Calculated properties

r²SCAN+D3(BJ) gives C20H8S2 in P21/c a unit cell volume of 629.6 Å³ and a number of formula units Z of 2.

PBEsol gives Ir5Pt in Cmmm a cell volume (Z = 2) of 170.5 Å³.

PBEsol predicts that monoclinic In2GeTe4 in #12 has a unit-cell volume of 415.6 Å³, a number of formula units Z of 2 and a volume per atom of 29.69 Å³.

PET-MAD-S 1.6 (machine-learned potential) gives Ba2ZnCu in P4/mmm a conventional cell volume (Z = 1) of 126.8 Å³ and a volume per atom of 31.69 Å³.